Crystal  Symmetry  Case  Functional  Remark  Net spin moment (charge +2) [μB]
monoclinic ZrO2  P21/c  La on Zr's site next to Si on Zr's site  DFT-HSE06  the host may rearrange around La_Zr–Si_Zr(+2)  3